r2SCAN meta-GGA predicts that Y3Sc4Rh4 [Immm] has an interband imaginary permittivity ε″ at 3 eV of 15 and an interband imaginary permittivity ε″ at 5 eV of 6.5.

r2SCAN meta-GGA gives LaPt₃Zn₂ [P6/mmm] an interband imaginary permittivity ε″ at 0.5 eV of 65, an interband imaginary permittivity ε″ at 0.75 eV of 62, an interband imaginary permittivity ε″ at 1 eV of 33, an interband imaginary permittivity ε″ at 1.25 eV of 18, an interband imaginary permittivity ε″ at 1.5 eV of 17 and an interband imaginary permittivity ε″ at 2 eV of 18.

r2SCAN meta-GGA gives IrPt₃Zn₄ [P4/mmm] an interband imaginary permittivity ε″ at 0.5 eV of 51, an interband imaginary permittivity ε″ at 0.75 eV of 37, an interband imaginary permittivity ε″ at 1 eV of 25, an interband imaginary permittivity ε″ at 1.25 eV of 18, an interband imaginary permittivity ε″ at 1.5 eV of 16 and an interband imaginary permittivity ε″ at 2 eV of 14.

r2SCAN meta-GGA predicts that Y4AlGe3 [Pmm2] has an interband imaginary permittivity ε″ at 3 eV of 13 and an interband imaginary permittivity ε″ at 5 eV of 9.5.

r2SCAN meta-GGA predicts that Ca₅Ge₂P [Pbam] has an interband imaginary permittivity ε″ at 0.5 eV of 1.6, an interband imaginary permittivity ε″ at 0.75 eV of 1.0, an interband imaginary permittivity ε″ at 1 eV of 1.2, an interband imaginary permittivity ε″ at 1.25 eV of 2.0, an interband imaginary permittivity ε″ at 1.5 eV of 4.5 and an interband imaginary permittivity ε″ at 2 eV of 14.

r2SCAN+rVV10 predicts that BaPtAuBiSb [P2₁/m] has an interband imaginary permittivity ε″ at 0.5 eV of 53, an interband imaginary permittivity ε″ at 0.75 eV of 38, an interband imaginary permittivity ε″ at 1 eV of 25, an interband imaginary permittivity ε″ at 1.25 eV of 22, an interband imaginary permittivity ε″ at 1.5 eV of 21 and an interband imaginary permittivity ε″ at 2 eV of 11.

r2SCAN meta-GGA predicts that Ni₅In₃Sn₂ [Cmcm] has an interband imaginary permittivity ε″ at 0.5 eV of 46, an interband imaginary permittivity ε″ at 0.75 eV of 37, an interband imaginary permittivity ε″ at 1 eV of 27, an interband imaginary permittivity ε″ at 1.25 eV of 19, an interband imaginary permittivity ε″ at 1.5 eV of 15 and an interband imaginary permittivity ε″ at 2 eV of 15.

r2SCAN meta-GGA predicts that La₂AsO₂ [I4/mmm] has an interband imaginary permittivity ε″ at 0.5 eV of 0.50, an interband imaginary permittivity ε″ at 0.75 eV of 0.54, an interband imaginary permittivity ε″ at 1 eV of 0.47, an interband imaginary permittivity ε″ at 1.25 eV of 0.32, an interband imaginary permittivity ε″ at 1.5 eV of 0.10 and an interband imaginary permittivity ε″ at 2 eV of 0.05.

r2SCAN meta-GGA predicts that YZr₂Ir₂In₃ [Amm2] has an interband imaginary permittivity ε″ at 3 eV of 16 and an interband imaginary permittivity ε″ at 5 eV of 9.4.

r2SCAN meta-GGA gives SrYAuSi₃ [Fmmm] an interband imaginary permittivity ε″ at 0.5 eV of 15, an interband imaginary permittivity ε″ at 0.75 eV of 16, an interband imaginary permittivity ε″ at 1 eV of 17, an interband imaginary permittivity ε″ at 1.25 eV of 13, an interband imaginary permittivity ε″ at 1.5 eV of 14 and an interband imaginary permittivity ε″ at 2 eV of 15.

r2SCAN meta-GGA gives Y₃Co₂Sn₇ [Cmmm] an interband imaginary permittivity ε″ at 3 eV of 16 and an interband imaginary permittivity ε″ at 5 eV of 9.3.

r2SCAN meta-GGA predicts that YScAg₂ [P4/mmm] has an interband imaginary permittivity ε″ at 0.5 eV of 72, an interband imaginary permittivity ε″ at 0.75 eV of 45, an interband imaginary permittivity ε″ at 1 eV of 14, an interband imaginary permittivity ε″ at 1.25 eV of 8.1, an interband imaginary permittivity ε″ at 1.5 eV of 7.8 and an interband imaginary permittivity ε″ at 2 eV of 6.3.